DFT results

[DFT-r2SCAN] orthorhombic Pd3PtSn in Pnma: Vzz at the Sn nucleus = 1.80 ×10²¹ V/m², quadrupole asymmetry parameter for tin = 0.79
[DFT-r2SCAN] tetragonal Pd4Au4In in I4/mmm: C11 = 251 GPa, C12 = 105 GPa, C13 = 132 GPa, C33 = 192 GPa, C44 = 47.1 GPa, C66 = 20.6 GPa
[DFT-r2SCAN] monoclinic La(CN2)Cl in P2_1/m: formation energy relative to the convex hull = 0.0 meV per atom, cohesive energy (E_coh) = 5.95 eV per atom, density = 4.43 g/cm^3
[HSE12] monoclinic Cd4ZnHgS6 in Cm: optical transition energy (median) = 7.136 eV
[r²SCAN+U] SrCa2CoF8 in P2/m: average atomic basin volume of strontium from Bader analysis = 15.5 Å3, average atomic basin volume of calcium from Bader analysis = 11.4 Å3, average atomic basin volume of cobalt from Bader analysis = 10.0 Å3, average atomic basin volume of fluorine from Bader analysis = 13.9 Å3
[r²SCAN+rVV10] BaZnIn in C2/m: K0 = 30 GPa
[DFT-r2SCAN] monoclinic Sr2Ag6ZnIn in C2/m: occupation n_4d per Ag atom = 9.9, DOS-weighted average of E − EF over occupied Ag 4d states = -4.99 eV, occupation n_3d per Zn atom = 10, DOS-weighted average of E − EF over occupied Zn 3d states = -7.52 eV, occupation n_5s per In atom = 1.5, DOS-weighted average of E − EF over occupied In 5s states = -5.60 eV
[DFT-r2SCAN] orthorhombic Ag3InSn2 in Cmcm: volume per atom = 22.5 Å3/atom